DFT results

We ran DFT (PBE) on Pb₂CGe (space group P3m1, No. 156) and found that its unit cell volume (Z = 1) is 102.8 Å³.
We ran DFT (r2SCAN) on Sc₃Pt₄In (space group R3̄m, No. 166) and found that its unit cell volume (hexagonal axes, 24 atoms) is 424.3 Å³.
When Pr₂Ti₃O₈Cl₂ (space group Pbcn, No. 60) is calculated with DFT (r2SCAN), the unit cell volume is 874.8 Å³ and the number of formula units Z is 4.
We ran PET-OMat-S (machine-learned potential) on TaNbN₂ (space group C2, No. 5) and found that its unit cell volume is 279.6 Å³ and its number of formula units Z is 6.
We ran DFT (r2SCAN) on ZrNbCu2Si4 (space group P4mm) and found that its unit cell volume is 117.6 Å³ and its number of formula units Z is 1.
When Pd₄Zn₃Al (space group I4/mmm, No. 139) is calculated with DFT (PBEsol), the unit cell volume is 220.6 Å³ and the number of atoms in the cell is 16.
We ran DFT (r2SCAN) on NaBi₃O₂(PO₄)₂ (space group P1, No. 1) and found that its unit cell volume (16 atoms) is 225.4 Å³ and its volume per atom is 14.09 Å³.
We ran DFT-LDA on YScGaN₃ (space group P3m1, No. 156) and found that its unit cell volume is 67.95 Å³, its number of atoms in the cell is 6 and its volume per atom is 11.33 Å³.
When Ni3O2F4 (space group Pmn21) is calculated with DFT (PBE) (remark: not the ground state), the unit cell volume is 187.7 Å³, the number of formula units Z is 2 and the volume per atom is 10.43 Å³.
When hexagonal Li₃P (space group P6₃/mmc, No. 194) is calculated with DFT-LDA, the unit cell volume (Z = 2) is 109.6 Å³.
When CsBiSe₂ (space group R3̄m, No. 166) is calculated with r²SCAN+rVV10, the unit cell volume (hexagonal axes) is 402.2 Å³ and the number of atoms in the cell is 12.
When MgCrF6 (space group R-3) is calculated with r²SCAN+U, the unit cell volume (hexagonal axes, Z = 3) is 288.0 Å³.
We ran optB88-vdW on KCdCl3 (space group Pm-3m) and found that its unit cell volume (Z = 1) is 143.1 Å³.
When CaMgSb (space group I4/mmm) is calculated with hybrid DFT (HSE06), the unit cell volume (Z = 4) is 321.0 Å³.
When BaSr5Ti4O14 (space group Cmmm) is calculated with rigid-ion Morse (force field), the unit cell volume is 638.9 Å³ and the number of formula units Z is 2.
When NaCl-type GaTe is calculated with DFT-LDA, the unit cell volume (8 atoms) is 190.3 Å³.
When HfZr2MoN4 (space group C2/m) is calculated with DFT (r2SCAN), the unit cell volume (Z = 2) is 183.6 Å³ and the volume per atom is 11.47 Å³.
When 211 MAX phase Ta₂AlC is calculated with DFT (r2SCAN), the unit cell volume is 114.1 Å³ and the number of atoms in the cell is 8.
We ran DFT (PBEsol) on Ti2NiZn (space group P4/mmm) and found that its unit cell volume is 55.95 Å³ and its number of atoms in the cell is 4.
We ran r²SCAN+rVV10 on KBaPS₄ (space group Pnma, No. 62) and found that its unit cell volume (Z = 4) is 765.8 Å³ and its volume per atom is 27.35 Å³.
When TaSi (space group Fm-3m) is calculated with DFT (PBEsol), the unit cell volume (Z = 4) is 132.7 Å³.
We ran r²SCAN+rVV10 on Co₂BPSe₆ (space group R3, No. 146) and found that its unit cell volume (hexagonal axes, Z = 3) is 566.1 Å³ and its volume per atom is 18.87 Å³.
When Ba₂AlNbO₆ (space group Fm3̄m, No. 225) is calculated with DFT (r2SCAN), the unit cell volume is 507.4 Å³ and the number of atoms in the cell is 40.
When In₂AsP (space group P4̄m2, No. 115) is calculated with DFT (r2SCAN), the unit cell volume is 108.3 Å³, the number of formula units Z is 1 and the volume per atom is 27.07 Å³.
When Sn₂CSi (space group P3m1, No. 156) is calculated with DFT (PBE), the unit cell volume is 87.45 Å³ and the number of atoms in the cell is 4.
When BaScPd₂Ga₂ (space group P3̄m1, No. 164) is calculated with hybrid DFT (HSE06), the unit cell volume is 134.0 Å³ and the number of atoms in the cell is 6.
When Zr₂MoN₃ (space group Immm, No. 71) is calculated with DFT (PBEsol), the unit cell volume is 133.8 Å³ and the number of atoms in the cell is 12.
We ran DFT-LDA on Zn2Hg2Se3S (space group Pm) and found that its unit cell volume is 188.1 Å³, its number of formula units Z is 1 and its volume per atom is 23.51 Å³.
We ran PET-OMat-S (machine-learned potential) on Ce₂Pd₄PtGa₃ (space group P4̄m2, No. 115) and found that its unit cell volume (Z = 1) is 192.0 Å³.
When Pd₃Ta₂S₈ (space group P3̄m1, No. 164) is calculated with r²SCAN+D3(BJ), the unit cell volume (13 atoms) is 311.7 Å³.
We ran DFT (r2SCAN) on Li₃NpTi₂S₆ (space group P1̄, No. 2) and found that its unit cell volume (24 atoms) is 431.8 Å³.
We ran PET-OMat-S (machine-learned potential) on Ba2NiO4 (space group Fmmm) and found that its unit cell volume is 434.7 Å³ and its number of atoms in the cell is 28.